First-principles data

[r2SCAN] BaSnP2O8 (space group P-3): occupation n_3p per P atom = 1.1, centre of gravity of the occupied P 3p states with respect to the top of the valence band = -4.90 eV, occupation n_2p per O atom = 5.1, centre of gravity of the occupied O 2p states with respect to the top of the valence band = -2.62 eV
[r2SCAN+rVV10] C12H22CaO14 (calcium gluconate) (space group C2): occupation n_1s per H atom = 0.6, centre of gravity of the occupied H 1s states with respect to the top of the valence band = -5.53 eV, occupation n_2p per C atom = 2.5, centre of gravity of the occupied C 2p states with respect to the top of the valence band = -5.33 eV, occupation n_2p per O atom = 4.8, centre of gravity of the occupied O 2p states with respect to the top of the valence band = -3.44 eV
[r2SCAN+U] NiCa2AsO6 (space group P2_1/m): occupation n_2p per O atom = 5.1, centre of gravity of the occupied O 2p states with respect to the top of the valence band = -2.23 eV
[r2SCAN] Y-Pt-Au compound Y4Pt3Au (space group Pmm2): occupation n_4d per Y atom = 2.0, occupied Y 4d band center relative to the Fermi level = -2.60 eV, occupation n_5d per Pt atom = 9.0, occupied Pt 5d band center relative to the Fermi level = -3.35 eV, occupation n_5d per Au atom = 9.6, occupied Au 5d band center relative to the Fermi level = -5.37 eV